First-principles data

Crystal & Space group & System & Theory & Core-level-to-VBM binding energy difference [eV] \\
\hline
Ruddlesden-Popper Ba2ZrO4 & I4/mmm & Ba 3d5/2 core level & HSE & 773.38 \\